DFT results

## D019 MoRh3 (#194)
SevenNet-0 (machine-learned potential) results
frequency of the lowest Γ-point optical mode (negative values denote imaginary frequencies): 81.18 cm⁻¹

## Au2LiNaPb2Te4 (#3), -2% [100] uniaxial strain
HSE06 results
frequency of the lowest Γ-point optical mode (negative values denote imaginary frequencies): 25.34 cm⁻¹

## α-Bi2O5Se, (100) plane strained biaxially by -1.6%
r2SCAN+D3(BJ) results
frequency of the lowest Γ-point optical mode (negative values denote imaginary frequencies): 25.09 cm⁻¹

## NbW8 (#139)
MACE-MPA-0 (machine-learned potential) results
frequency of the lowest Γ-point optical mode (negative values denote imaginary frequencies): 120.1 cm⁻¹